| Compound | Symmetry | Theory | Sommerfeld coefficient γ [mJ/(mol K²)] |
|---|---|---|---|
| Co2CuAl2 | Cm | PBEsol+DMFT | 18.795 |
| CoPd2Sb8 | P-1 | PBEsol+DMFT | 11.21 |